First-principles data

Compound & Space group & Theory & Result \\
\hline
FeTa3O6 & P63/mcm & PBE & unit-cell volume 239.6 Å³; number of atoms in the cell 20 \\
Li2SrCr2Se5 & P1 & r2SCAN & unit-cell volume (Z = 6) 1285 Å³ \\